1. beta-Ga2O3, Ga-site Zn complexed with Ga-site Be: PBE0 (remark: the host may rearrange around Be_Ga–Zn_Ga(+1)) (+/0) CTL above the VBM 0.93 eV
2. Tl3BS4 in C2: r2SCAN+rVV10 shifted to the HSE06 gap refractive index along the b axis at 589 nm 3.22, refractive index along a* (λ = 589 nm) 3.40, real part of the refractive index for E ∥ c at 589 nm 3.55
3. Al6Fe5 in Immm, orthorhombic: DFT-r2SCAN density of states within about 0.4 eV of the Fermi energy 0.658 states/eV per atom, spin polarization around the Fermi energy -40.22 %, maximum site-projected spin moment 2.179 μB
4. AsLi2S4Tl (100) surface in I-42m, tetragonal, film thickness 9.9 Å: rev-vdW-DF2 surface ionization potential 6.01 eV
5. Cs2RbCmF6 in Fm-3m, cubic: DFT-r2SCAN computed band gap with SOC 3.12 eV
6. Hf3Pt2Zr2 in C2/m, monoclinic: DFT-r2SCAN elastic modulus c11 199 GPa, elastic modulus c12 97.0 GPa, elastic modulus c13 111 GPa, elastic modulus c22 180 GPa, elastic modulus c23 109 GPa, elastic modulus c33 206 GPa
7. Zn3Al in Pmmm: DFT-r2SCAN elastic modulus c44 4.0 GPa, elastic modulus c55 53.3 GPa, elastic modulus c66 1.5 GPa
8. BrCaI2K in P21/m, monoclinic: DFT-HSE06 computed smallest direct band-gap energy Eg,dir 4.85 eV, computed band gap with SOC 4.60 eV, computed minimum direct band gap with spin-orbit coupling 4.60 eV